Crystal & Symmetry & Functional & Remark & Result \\
\hline
CrMnGaC & P6_3mc & r²SCAN & - & magnetic moment per formula unit 0.00 μB \\
Li6La2Al6Ti2O19 & R-3 & r2SCAN+U & - & magnetic moment 0.00 μB per formula unit \\
FeMoSi2 & P2_1 & PW91 & other calculations of this phase find no net moment & magnetic moment 0.75 μB per formula unit \\
ZrMn2Ru3 & P-3m1 & r²SCAN & - & net moment 0.00 μB/formula unit \\
BaAl2Te4 & I422 & HSEsol & - & total spin moment per formula unit 0.00 μB \\
Li2AlB4 & R-3m & r²SCAN & - & total spin moment 0.00 μB per formula unit \\
Ta5Nb7 & Cmmm & r²SCAN & - & total magnetic moment per formula unit 0.00 μB \\
Mn4FePd3 & Pmmm & BEEF-vdW & another spin order may be lower & total spin moment 17.63 μB per formula unit \\
RuCoSi2 & P21 & WC & other calculations of this phase find no net moment & magnetic moment per formula unit 0.55 μB \\
CrNi6Pb & P4/mmm & LDA & another spin order may be lower & net moment per formula unit 1.73 μB \\
CaLaNi6Cu4 & P6/mmm & PBEsol & - & net magnetic moment 0.00 μB per formula unit \\
KZr2N3 & R3m & r²SCAN & - & magnetic moment per formula unit 0.00 μB \\
sodium tellurate(IV) (Na2TeO3) & Cc & r2SCAN+rVV10 & - & net moment 0.00 μB/formula unit \\
LiBa4Ta3N8 & P2_1/c & r²SCAN & - & total spin moment per formula unit 0.00 μB \\
HfTiAl2 & I4/mmm & r²SCAN & - & magnetic moment per formula unit 0.00 μB \\
MoCo5Al2 & R-3m & r2SCAN+rVV10 & doubtful; another spin order may be lower & magnetic moment per formula unit 8.18 μB \\
KAuO2 & P4/mbm & r²SCAN & - & total magnetic moment per formula unit 0.00 μB \\
Na2CrF4 & P2_1/c & r2SCANh & the magnetic order is undecided & total spin moment per formula unit 4.00 μB \\
Mn5Rh & Cmmm & r²SCAN & - & total spin moment 3.27 μB per formula unit \\
SrPtTeO6 & P312 & r2SCANh & - & magnetic moment 0.00 μB/formula unit \\
Tl2In2SeS3 & C2/c & r2SCAN+rVV10 & - & magnetic moment 0.00 μB per formula unit \\
TiTaFe2 & Fm-3m & r²SCAN & - & net moment per formula unit 1.05 μB \\
TmSc & P-6m2 & PBE & another spin order may be lower & total spin moment 0.51 μB per formula unit \\
BrCl7O2 & P1 & rev-vdW-DF2 & - & magnetic moment 0.00 μB/formula unit \\